DFT results

## ZnPtF6 (R-3, no. 148), In_{Zn}
r2SCAN with HSE06 band edges results
remark: further charges may be stable
zero-phonon line for hole capture in charge state 0: 2.51 eV
Franck–Condon shift for hole capture at charge 0: 1.03 eV
average vibrational quantum for hole capture by a center of charge 0: 52 meV
lower bound on the Huang–Rhys factor S for hole capture in charge state 0: 19.7
classical nonradiative hole-trapping barrier (defect charge 0 before capture): 0.53 eV
luminescence band maximum for radiative capture of a hole by the defect with charge 0: 1.48 eV

## Cs2AuCl (Fm-3m, no. 225)
r2SCAN results
formation energy: -1.27 eV per atom

## ordered Zr0.25Ti0.75Se2 (R-3m, no. 166), isolated sheet, 1L
rVV10 results
cleaving energy: 0.38 J/m²

## (011)-oriented Ir4ZnB3 surface (Pmmm, no. 47), Zn termination above Ir, B, Ir and B and, on the other side, Ir termination above B, Ir and B
r2SCAN results
average surface energy: 2.50 J/m²
average tensile surface stress (τ11 + τ22)/2: 1.6 N/m

## Ba(H2PO4)2 (Pccn)
r2SCAN results
Ba-site Vzz: 12.7 ×10²¹ V/m²
Ba quadrupolar asymmetry parameter ηQ: 0.16
magnitude of CQ(Ba): 72.4 MHz
highest Ba NQR frequency: 36.3 MHz
P-site Vzz: -4.61 ×10²¹ V/m²
P quadrupolar asymmetry parameter ηQ: 0.75

## LaIn2Sb2 (Cmcm)
r2SCAN+rVV10 results
λ at the reflectance dip: 540 nm
R at the reflectance dip: 60 %

## Ca2Pd3AgSb4 (P-4m2, no. 115)
r2SCAN results
⟨q_Bader⟩(Ca): 1.47 e
⟨q_Bader⟩(Pd): -0.71 e
⟨q_Bader⟩(Ag): -0.22 e
⟨q_Bader⟩(Sb): -0.15 e

## ordered AgGa0.125Al0.875Te2 (I-4, no. 82)
HSEsol results
formation energy: -0.45 eV per atom

## CrHfVO6 (P4_2nm, no. 102)
HSE06 results
computed lowest direct bandgap: 2.10 eV
computed electronic band gap Eg with SOC included: 2.01 eV

## RhSb3 (Im-3)
RPBE results
incompressibility: 82 GPa
expt.: bulk modulus 95 GPa (skutterudite)

## FeCO3 (C2/c)
r2SCAN+U results
average phonon frequency of the Fe atoms: 197 1/cm
average phonon frequency of the C atoms: 1008 1/cm
average phonon frequency of the O atoms: 526 1/cm

## V4W5 (C2/m, no. 12)
r2SCAN results
R at λ = 450 nm: 55 %
R at λ = 550 nm: 56 %
R at λ = 633 nm: 59 %
R at λ = 650 nm: 59 %

## Fe2RhPt (Pmmm)
r2SCAN results
magnetic moment: 0.00 μB/atom

## ThPa2O6 (P-3m1)
r2SCAN results
resistivity–mean free path product along the worst axis: 800 ×10⁻¹⁶ Ω m²
current spin polarization: 100 %

## Sc2AlSi2 (P4/mbm, no. 127)
r2SCAN results
G: 80.4 GPa
Young's modulus of elasticity: 193 GPa
transverse contraction ratio: 0.20
ρ: 3.32 g/cm^3
bulk modulus of elasticity: 108 GPa
universal anisotropy: 0.26

## ordered AgSn0.5Ge0.5Se2 (Pmn2_1, no. 31)
r2SCAN+rVV10 shifted to the HSE06 gap results
refractive index extrapolated to infinite wavelength: 3.16
ion-clamped dielectric constant: 9.97
double refraction at long wavelengths: 0.980
Δn at 589 nm: 0.806
photon energy hν at the 1 per micron onset of direct absorption: 1.71 eV

## (111)-oriented Ca2Ga3Si surface (Pmm2, no. 25)
r2SCAN results
surface energy σ: 0.88 J/m²

## AgCuIn2Te4 (I-4, no. 82), pressure: 4 GPa
PET-MAD-S 1.6 (machine-learned potential) results
average volume per atom: 29.8 Å³/atom

## LaTaCuSi (Cmmm, no. 65)
r2SCAN results
magnetic moment: 0.00 μB/atom

## Sc3RhGa2 (P4/mmm, no. 123)
r2SCAN results
computed band gap Eg: 0.00 eV

## (10-10)-oriented Co3Ni3Cu surface (P6_3/m, no. 176), d_slab = 11.3 Å
PBEsol results
E_vac − EF: 4.70 eV

## SrLa2Ag2Al7 (R-3m, no. 166)
r2SCAN results
formation energy: -0.44 eV per atom

## RuRh2Al3 (P4/mmm, no. 123)
r2SCAN results
Ru-site Vzz: 4.22 ×10²¹ V/m²
Ru quadrupolar asymmetry parameter ηQ: 0.00
magnitude of CQ(Ru): 46.9 MHz
highest Ru NQR frequency: 14.1 MHz
Rh-site Vzz: -1.84 ×10²¹ V/m²
Rh quadrupolar asymmetry parameter ηQ: 0.00

## 1T-PtTe2, Bi_{Pt}, 1 of 9 replaced
r2SCAN+D3(BJ)+SOC results
remark: doubtful: it includes the strain energy of another functional's geometry
substitutional energy: 1.97 eV

## Rh2Se3 (Pbcn, no. 60), electrons as charge carriers
r2SCAN with spin–orbit coupling results
remark: The undoped crystal's own electrons and holes change the coefficient by 10 μV/K or more up to 10²⁰ per cm³ at 300 K, up to 10²¹ at 600 K and up to 10²¹ at 900 K, and the second set's often at heavier doping and lower temperature too. Those values hang on the overlap, and on giving electrons and holes the same relaxation time. r2SCAN can close a real gap. HSE06 gives these bands a gap of 0.20 eV
largest ratio of power factor to scattering time at 300 K: 6.0 ×10¹⁰ W/(m K² s)
largest ratio of power factor to scattering time at 600 K: 20 ×10¹⁰ W/(m K² s)
largest ratio of power factor to scattering time at 900 K: 28 ×10¹⁰ W/(m K² s)

## Ca2Mn2Zn15 (R-3m, no. 166)
r2SCAN results
largest spin magnetic moment in an atom-centered sphere: 3.81 μB

## BaYAgS3 (Cmcm), at 600 K
r2SCAN results
frequency at 50% cumulative lattice thermal conductivity: 45 1/cm
frequency at 90% cumulative lattice thermal conductivity: 140 1/cm

## AgCuGa2Se4 (I-4, no. 82), H_{i}, defect formation energy minimized over growth conditions
r2SCAN with HSE06 band edges results
ΔHf (EF = E_VBM + Eg/2): 1.60 eV

## Ba2HfS4(001) (I4/mmm)/AlInP2(001) (P-4m2) [zincblende (100)] stack
r2SCAN+rVV10 with HSE06 band edges results
valence band discontinuity ΔEv (positive if higher in Ba2HfS4): -1.32 eV
conduction band discontinuity ΔEc (positive if higher in Ba2HfS4): -1.88 eV

## SrYGa3O7 (Cmm2, no. 35), electrons as charge carriers
r2SCAN with spin–orbit coupling results
thermopower at 600 K for a doping level of 1e+18 cm⁻³: -465 μV K⁻¹
thermopower at 600 K for a doping level of 1e+19 cm⁻³: -270 μV K⁻¹
thermopower at 600 K for a doping level of 1e+20 cm⁻³: -104 μV K⁻¹

## SmDy2YN4 (P2/m)
r2SCAN shifted to the HSE06 gap results
remark: 4f levels left out
computed energy difference ΔE (absorption onset minus band gap): 0.22 eV
photon energy hν at the 10 per micron onset of direct absorption: 1.27 eV
α at 589 nm (direct transitions only): 21 per μm
ideal solar cell efficiency for a 0.5 μm thick absorber with direct absorption only: 23.9 %

## Li4Hf3S8 (R-3m, no. 166)
r2SCAN results
SOC-corrected cohesive energy: 4.91 eV per atom